Formula, Space group, System, Method, Work function Φ [eV]
AgRuO4, I4_1/a, "(101) facet, O termination above O, Ru, O, O and Ag", r2SCAN, 6.32
CaAuAs, P6_3/mmc, "(10-11) facet, half a layer of Ca termination above Au", r2SCAN, 3.02